Simulation summary

r2SCAN+rVV10 run on Y8GeAs3Te4 (space group R-3m) finished: ΔE_hull = 3 meV atom⁻¹, energy of cohesion = 5.33 eV per atom, D(EF) = 0.34 per eV per atom, Sommerfeld parameter γ from the bare DOS at EF = 13.0 mJ/(mol K²), theoretical density = 5.88 g cm⁻³, energy of formation including the spin-orbit interaction = -1.697 eV per atom
r2SCAN run on Sr2Pd2Cu15 (space group R-3m) finished: ΔE_hull = 44 meV atom⁻¹, energy of cohesion = 3.78 eV per atom, D(EF) = 0.31 per eV per atom, Sommerfeld parameter γ from the bare DOS at EF = 14.1 mJ/(mol K²), theoretical density = 8.17 g cm⁻³
r2SCAN run on Hf2Rh5Sn (space group Pbam) finished: ΔE_hull = 0.0 meV atom⁻¹, energy of cohesion = 6.32 eV per atom, D(EF) = 0.43 per eV per atom, Sommerfeld parameter γ from the bare DOS at EF = 8.08 mJ/(mol K²), theoretical density = 13.01 g cm⁻³, energy of formation including the spin-orbit interaction = -0.919 eV per atom
r2SCAN run on Ba3Pt2Ag4 (space group C2/m) finished: ΔE_hull = 40 meV atom⁻¹, energy of cohesion = 3.68 eV per atom, D(EF) = 0.32 per eV per atom, Sommerfeld parameter γ from the bare DOS at EF = 6.66 mJ/(mol K²), theoretical density = 8.17 g cm⁻³, energy of formation including the spin-orbit interaction = -0.434 eV per atom
r2SCAN run on Y11Pt4Zn9 (space group Cmmm) finished: ΔE_hull = 48 meV atom⁻¹, energy of cohesion = 4.08 eV per atom, D(EF) = 0.67 per eV per atom, Sommerfeld parameter γ from the bare DOS at EF = 37.9 mJ/(mol K²), theoretical density = 7.38 g cm⁻³, energy of formation including the spin-orbit interaction = -0.679 eV per atom
r2SCAN run on Ba2IrGa6 (space group P-3m1) finished: ΔE_hull = 110 meV atom⁻¹, energy of cohesion = 3.59 eV per atom, D(EF) = 0.39 per eV per atom, Sommerfeld parameter γ from the bare DOS at EF = 8.19 mJ/(mol K²), theoretical density = 6.85 g cm⁻³, energy of formation including the spin-orbit interaction = -0.455 eV per atom
r2SCAN run on La3Pt4Cu2 (space group C2/m) finished: ΔE_hull = 52 meV atom⁻¹, energy of cohesion = 5.63 eV per atom, D(EF) = 0.43 per eV per atom, Sommerfeld parameter γ from the bare DOS at EF = 9.18 mJ/(mol K²), theoretical density = 11.15 g cm⁻³, energy of formation including the spin-orbit interaction = -0.893 eV per atom
r2SCAN run on Sc6RuIr5 (space group Cmmm) finished: ΔE_hull = 0.0 meV atom⁻¹, energy of cohesion = 6.57 eV per atom, D(EF) = 0.22 per eV per atom, Sommerfeld parameter γ from the bare DOS at EF = 6.1 mJ/(mol K²), theoretical density = 11.18 g cm⁻³, energy of formation including the spin-orbit interaction = -1.047 eV per atom
r2SCAN run on Zr2Mo3Ge4 (space group P21/c) finished: ΔE_hull = 0.0 meV atom⁻¹, energy of cohesion = 5.35 eV per atom, D(EF) = 0.63 per eV per atom, Sommerfeld parameter γ from the bare DOS at EF = 13.41 mJ/(mol K²), theoretical density = 8.45 g cm⁻³
r2SCAN run on Ti3VN4 (space group Cmmm) finished: ΔE_hull = 10 meV atom⁻¹, energy of cohesion = 6.52 eV per atom, D(EF) = 0.32 per eV per atom, Sommerfeld parameter γ from the bare DOS at EF = 6.08 mJ/(mol K²), theoretical density = 5.54 g cm⁻³
r2SCAN run on MgMn3Pd12 (space group P4/mmm) finished: ΔE_hull = 4 meV atom⁻¹, energy of cohesion = 4.17 eV per atom, D(EF) = 0.86 per eV per atom, Sommerfeld parameter γ from the bare DOS at EF = 32.5 mJ/(mol K²), theoretical density = 10.19 g cm⁻³
r2SCAN run on SrAu8Bi3 (space group P3m1) finished: ΔE_hull = 53 meV atom⁻¹, energy of cohesion = 3.20 eV per atom, D(EF) = 0.21 per eV per atom, Sommerfeld parameter γ from the bare DOS at EF = 6.0 mJ/(mol K²), theoretical density = 14.4 g cm⁻³, energy of formation including the spin-orbit interaction = -0.172 eV per atom
r2SCAN+U run on Sr3BiFe2O9 (space group P-3m1) finished: ΔE_hull = 37 meV atom⁻¹, D(EF) = 0.06 per eV per atom, Sommerfeld parameter γ from the bare DOS at EF = 2.2 mJ/(mol K²), theoretical density = 6.35 g cm⁻³, energy of formation including the spin-orbit interaction = -2.135 eV per atom
r2SCAN+rVV10 run on La6P2NS3 (space group C2/m) finished: ΔE_hull = 48 meV atom⁻¹, energy of cohesion = 5.98 eV per atom, D(EF) = 0.36 per eV per atom, Sommerfeld parameter γ from the bare DOS at EF = 10.2 mJ/(mol K²), theoretical density = 5.58 g cm⁻³
r2SCAN run on BaIn2Ge2 (space group Pnma) finished: ΔE_hull = 8 meV atom⁻¹, energy of cohesion = 3.36 eV per atom, D(EF) = 0.09 per eV per atom, Sommerfeld parameter γ from the bare DOS at EF = 1.05 mJ/(mol K²), theoretical density = 5.98 g cm⁻³
r2SCAN run on Rh3PtGa (space group C2/c) finished: ΔE_hull = 46 meV atom⁻¹, energy of cohesion = 5.25 eV per atom, D(EF) = 1.07 per eV per atom, Sommerfeld parameter γ from the bare DOS at EF = 12.55 mJ/(mol K²), theoretical density = 13.53 g cm⁻³, energy of formation including the spin-orbit interaction = -0.282 eV per atom
r2SCAN run on Mg5Au4Sn (space group P4/mmm) finished: ΔE_hull = 37 meV atom⁻¹, energy of cohesion = 3.06 eV per atom, D(EF) = 0.28 per eV per atom, Sommerfeld parameter γ from the bare DOS at EF = 6.5 mJ/(mol K²), theoretical density = 9.12 g cm⁻³, energy of formation including the spin-orbit interaction = -0.511 eV per atom
r2SCAN run on Sc5HfIn2 (space group Pbam) finished: ΔE_hull = 63 meV atom⁻¹, energy of cohesion = 4.22 eV per atom, D(EF) = 0.69 per eV per atom, Sommerfeld parameter γ from the bare DOS at EF = 12.96 mJ/(mol K²), theoretical density = 5.74 g cm⁻³, energy of formation including the spin-orbit interaction = -0.309 eV per atom
r2SCAN run on Pt2CuGe (space group Cmcm) finished: ΔE_hull = 0.0 meV atom⁻¹, energy of cohesion = 5.13 eV per atom, D(EF) = 0.30 per eV per atom, Sommerfeld parameter γ from the bare DOS at EF = 2.88 mJ/(mol K²), theoretical density = 14.42 g cm⁻³, energy of formation including the spin-orbit interaction = -0.320 eV per atom
r2SCAN run on BaPd6In12 (space group R-3m) finished: ΔE_hull = 70 meV atom⁻¹, energy of cohesion = 3.40 eV per atom, D(EF) = 0.41 per eV per atom, Sommerfeld parameter γ from the bare DOS at EF = 18.4 mJ/(mol K²), theoretical density = 8.41 g cm⁻³
r2SCAN run on ScIrIn2 (space group Cmcm) finished: ΔE_hull = 31 meV atom⁻¹, energy of cohesion = 4.57 eV per atom, D(EF) = 0.48 per eV per atom, Sommerfeld parameter γ from the bare DOS at EF = 4.52 mJ/(mol K²), theoretical density = 9.47 g cm⁻³, energy of formation including the spin-orbit interaction = -0.573 eV per atom
r2SCAN run on Sc2Co17C2 (space group C2/m) finished: ΔE_hull = 106 meV atom⁻¹, energy of cohesion = 4.95 eV per atom, D(EF) = 0.86 per eV per atom, Sommerfeld parameter γ from the bare DOS at EF = 42.8 mJ/(mol K²), theoretical density = 7.67 g cm⁻³
r2SCAN run on LaPd2Sn (space group P6_3/mmc) finished: ΔE_hull = 28 meV atom⁻¹, energy of cohesion = 4.72 eV per atom, D(EF) = 0.60 per eV per atom, Sommerfeld parameter γ from the bare DOS at EF = 5.64 mJ/(mol K²), theoretical density = 8.78 g cm⁻³, energy of formation including the spin-orbit interaction = -0.869 eV per atom
r2SCAN run on Ca2RuIrSi2 (space group P-4m2) finished: ΔE_hull = 0.0 meV atom⁻¹, energy of cohesion = 5.31 eV per atom, D(EF) = 0.45 per eV per atom, Sommerfeld parameter γ from the bare DOS at EF = 6.30 mJ/(mol K²), theoretical density = 6.00 g cm⁻³, energy of formation including the spin-orbit interaction = -0.811 eV per atom
r2SCAN run on Sc4ZrRu (space group P4/mmm) finished: ΔE_hull = 41 meV atom⁻¹, energy of cohesion = 4.90 eV per atom, D(EF) = 0.91 per eV per atom, Sommerfeld parameter γ from the bare DOS at EF = 12.84 mJ/(mol K²), theoretical density = 4.66 g cm⁻³
r2SCAN+rVV10 run on AuNb2S4 (space group P3m1) finished: ΔE_hull = 90 meV atom⁻¹, energy of cohesion = 5.22 eV per atom, D(EF) = 0.38 per eV per atom, Sommerfeld parameter γ from the bare DOS at EF = 6.30 mJ/(mol K²), theoretical density = 6.48 g cm⁻³, energy of formation including the spin-orbit interaction = -0.976 eV per atom
r2SCAN run on LiAu4Al (space group C2/m) finished: ΔE_hull = 22 meV atom⁻¹, energy of cohesion = 3.52 eV per atom, D(EF) = 0.25 per eV per atom, Sommerfeld parameter γ from the bare DOS at EF = 3.48 mJ/(mol K²), theoretical density = 14.22 g cm⁻³, energy of formation including the spin-orbit interaction = -0.385 eV per atom
r2SCAN run on SrRh2GaGe (space group P4/nmm) finished: ΔE_hull = 24 meV atom⁻¹, energy of cohesion = 4.66 eV per atom, D(EF) = 0.40 per eV per atom, Sommerfeld parameter γ from the bare DOS at EF = 4.65 mJ/(mol K²), theoretical density = 7.74 g cm⁻³
r2SCAN run on Ti2MnFe (space group Fm-3m) finished: ΔE_hull = 24 meV atom⁻¹, energy of cohesion = 4.47 eV per atom, D(EF) = 1.01 per eV per atom, Sommerfeld parameter γ from the bare DOS at EF = 9.52 mJ/(mol K²), theoretical density = 6.09 g cm⁻³
r2SCAN run on YScCu2Ge2 (space group P-3m1) finished: ΔE_hull = 20 meV atom⁻¹, energy of cohesion = 4.67 eV per atom, D(EF) = 0.29 per eV per atom, Sommerfeld parameter γ from the bare DOS at EF = 4.08 mJ/(mol K²), theoretical density = 6.35 g cm⁻³
r2SCAN run on CaMg7 (space group P-6m2) finished: ΔE_hull = 66 meV atom⁻¹, energy of cohesion = 1.74 eV per atom, D(EF) = 0.45 per eV per atom, Sommerfeld parameter γ from the bare DOS at EF = 8.48 mJ/(mol K²), theoretical density = 1.76 g cm⁻³
r2SCAN run on Sc5Rh6Sn (space group Immm) finished: ΔE_hull = 10 meV atom⁻¹, energy of cohesion = 5.69 eV per atom, D(EF) = 0.43 per eV per atom, Sommerfeld parameter γ from the bare DOS at EF = 12.2 mJ/(mol K²), theoretical density = 8.07 g cm⁻³, energy of formation including the spin-orbit interaction = -1.017 eV per atom